Simulation summary

crystal, method, remark, S_vib(300 K) [k_B per atom], ZPE [meV/atom]
amorphous Si50La39Zr11 oxynitride with 20% N, r2SCAN+rVV10, a learned potential made the glass, 2.21, 81.6